[HSE06 + SOC] Mg3CdTe4 (space group P-43m), holes: highest power factor over relaxation time (300 K) = 7.6 ×10¹⁰ W/(m K² s), highest power factor over relaxation time (600 K) = 22 ×10¹⁰ W/(m K² s), highest power factor over relaxation time (900 K) = 41 ×10¹⁰ W/(m K² s)
[r2SCAN + SOC] GaBeCuSe3 (space group Cm), valence-band holes (remark: The undoped crystal's own electrons and holes change the coefficient by 10 μV/K or more up to 10¹⁸ per cm³ at 900 K, and the second set's often at heavier doping and lower temperature too. Those values hang on the gap, and on giving electrons and holes the same relaxation time. r2SCAN usually makes a gap too narrow. HSE06 gives these bands a gap of 1.78 eV): highest power factor over relaxation time (300 K) = 13 ×10¹⁰ W/(m K² s), highest power factor over relaxation time (600 K) = 23 ×10¹⁰ W/(m K² s), highest power factor over relaxation time (900 K) = 31 ×10¹⁰ W/(m K² s)
[r2SCAN + SOC] Cd4SeS3 (space group R3m), valence-band holes: highest power factor over relaxation time (with a coefficient of at least 100 microvolt per K, 300 K) = 3.0 ×10¹⁰ W/(m K² s), highest power factor over relaxation time (with a coefficient of at least 100 microvolt per K, 600 K) = 9.6 ×10¹⁰ W/(m K² s)
[HSE06 + SOC] NaKSO4 (space group P-3m1), conduction electrons: highest power factor over relaxation time (300 K) = 3.1 ×10¹⁰ W/(m K² s), highest power factor over relaxation time (600 K) = 8.5 ×10¹⁰ W/(m K² s), highest power factor over relaxation time (900 K) = 15 ×10¹⁰ W/(m K² s)
[r2SCAN + SOC] Nd2O2(O2) (space group C2/m), electrons: highest power factor over relaxation time (with a coefficient of at least 100 microvolt per K, 300 K) = 14 ×10¹⁰ W/(m K² s)
[HSE06 + SOC] C2H6KN4O4P (space group Fdd2), electrons (remark: The electrons are so heavy that they may hop rather than move in bands, which the calculation assumes): highest power factor over relaxation time (300 K) = 9.2 ×10¹⁰ W/(m K² s), highest power factor over relaxation time (600 K) = 12 ×10¹⁰ W/(m K² s), highest power factor over relaxation time (900 K) = 13 ×10¹⁰ W/(m K² s)
[r2SCAN + SOC] WO3 (tungsten(VI) oxide) (space group Pbcm), valence-band holes: highest power factor over relaxation time (300 K) = 17 ×10¹⁰ W/(m K² s), highest power factor over relaxation time (600 K) = 46 ×10¹⁰ W/(m K² s), highest power factor over relaxation time (900 K) = 70 ×10¹⁰ W/(m K² s)
[r2SCAN + SOC] In4BiAgS8 (space group R3m), valence-band holes (remark: The undoped crystal's own electrons and holes change the coefficient by 10 μV/K or more up to 10¹⁸ per cm³ at 300 K, up to 10¹⁹ at 600 K and up to 10²⁰ at 900 K, and the second set's often at heavier doping and lower temperature too. Those values, of which some even have their sign reversed, hang on the gap, and on giving electrons and holes the same relaxation time. r2SCAN usually makes a gap too narrow. HSE06 gives these bands a gap of 0.66 eV): highest power factor over relaxation time (300 K) = 19 ×10¹⁰ W/(m K² s), highest power factor over relaxation time (600 K) = 25 ×10¹⁰ W/(m K² s), highest power factor over relaxation time (900 K) = 25 ×10¹⁰ W/(m K² s)
[HSE06 + SOC] WSeS (space group P-3m1), holes: highest power factor over relaxation time (300 K) = 4.1 ×10¹⁰ W/(m K² s), highest power factor over relaxation time (600 K) = 12 ×10¹⁰ W/(m K² s), highest power factor over relaxation time (900 K) = 23 ×10¹⁰ W/(m K² s)
[r2SCAN + SOC] MgCu2SiSe3S (space group Cm), conduction electrons: highest power factor over relaxation time (300 K) = 3.1 ×10¹⁰ W/(m K² s), highest power factor over relaxation time (600 K) = 13 ×10¹⁰ W/(m K² s), highest power factor over relaxation time (900 K) = 32 ×10¹⁰ W/(m K² s)
[HSE06 + SOC] Mg7Si8O22(O2) (space group C2/m), holes (remark: The holes are so heavy that they may hop rather than move in bands, which the calculation assumes): highest power factor over relaxation time (300 K) = 0.18 ×10¹⁰ W/(m K² s), highest power factor over relaxation time (600 K) = 0.093 ×10¹⁰ W/(m K² s), highest power factor over relaxation time (900 K) = 0.063 ×10¹⁰ W/(m K² s)
[r2SCAN + SOC] CdGeAsP (space group I2_12_12_1), conduction electrons (remark: The undoped crystal's own electrons and holes change the coefficient by 10 μV/K or more up to 10¹⁸ per cm³ at 900 K, and the second set's often at heavier doping and lower temperature too. Those values hang on the gap, and on giving electrons and holes the same relaxation time. r2SCAN usually makes a gap too narrow. HSE06 gives these bands a gap of 1.07 eV): highest power factor over relaxation time (300 K) = 2.1 ×10¹⁰ W/(m K² s), highest power factor over relaxation time (600 K) = 14 ×10¹⁰ W/(m K² s), highest power factor over relaxation time (900 K) = 37 ×10¹⁰ W/(m K² s)
[r2SCAN + SOC] Sr2As6O11 (space group P1), conduction electrons: highest power factor over relaxation time (300 K) = 7.6 ×10¹⁰ W/(m K² s), highest power factor over relaxation time (600 K) = 12 ×10¹⁰ W/(m K² s), highest power factor over relaxation time (900 K) = 13 ×10¹⁰ W/(m K² s)
[r2SCAN + SOC] β-iron tetraphosphide (space group C2/c), valence-band holes (remark: The undoped crystal's own electrons and holes change the coefficient by 10 μV/K or more up to 10¹⁸ per cm³ at 900 K, and the second set's often at heavier doping and lower temperature too. Those values hang on the gap, and on giving electrons and holes the same relaxation time. r2SCAN usually makes a gap too narrow): highest power factor over relaxation time (300 K) = 15 ×10¹⁰ W/(m K² s), highest power factor over relaxation time (600 K) = 27 ×10¹⁰ W/(m K² s), highest power factor over relaxation time (900 K) = 32 ×10¹⁰ W/(m K² s)
[HSE06 + SOC] AuSr2P (space group P2_1/m), conduction electrons: highest power factor over relaxation time (300 K) = 7.8 ×10¹⁰ W/(m K² s), highest power factor over relaxation time (600 K) = 25 ×10¹⁰ W/(m K² s), highest power factor over relaxation time (900 K) = 46 ×10¹⁰ W/(m K² s)
[r2SCAN + SOC] Ca2S2O7 (space group P-1), valence-band holes (remark: The holes are so heavy that they may hop rather than move in bands, which the calculation assumes): highest power factor over relaxation time (300 K) = 5.4 ×10¹⁰ W/(m K² s), highest power factor over relaxation time (600 K) = 5.9 ×10¹⁰ W/(m K² s), highest power factor over relaxation time (900 K) = 5.7 ×10¹⁰ W/(m K² s)